Calculated properties

According to Boltzmann equation in the hybrid HSE06, B-type holmium(III) oxide has a proportion of lattice thermal conductivity due to interband phonon tunnelling at 300 K (Boltzmann transport, HSE06) of 11.97 %, a ratio of κL along the most conductive direction to that along the least conductive at 300 K (Boltzmann transport, HSE06) of 1.40, a HSE06 lattice thermal conductivity along the least conductive direction at 300 K of 3.49 W/(m K), a HSE06 mean relative line width of the phonon modes at 300 K from the Peierls-Boltzmann equation of 3.85 % and a HSE06-BTE ⟨κl⟩ at 300 K of 4.05 W/(m K).